Calculated properties

crystal & space group & case & method & thermopower at 300 K for a doping level of 1e+18 cm⁻³ [μV/K] & thermopower at 300 K for a doping level of 1e+19 cm⁻³ [μV/K] & thermopower at 300 K for a doping level of 1e+20 cm⁻³ [μV/K] & thermopower at 300 K for a doping level of 1e+21 cm⁻³ [μV/K] \\
\hline
double perovskite Ba2ScTaO6 & Fm-3m & holes & r²SCAN + spin-orbit coupling & 747 & 549 & 352 & 166 \\